formula	space group	case	theory	result
CoMnSe2	P-4m2, #115	double counting: following, kelvin: 600	PBEsol+DMFT at 600 K, paramagnetic	calculated energy gap of the paramagnetic state from dynamical mean-field theory 2.6 eV; largest screened local moment along one axis from paramagnetic DMFT 4.8 μB; largest instantaneous local magnetic moment along one axis from DMFT 4.79 μB
zinc-blende Si0.5Ge0.5	-	-2.4% equibiaxial strain in (001)	Tersoff (force field)	min. optical phonon freq. at Γ (imag. as negative) 447.8 cm-1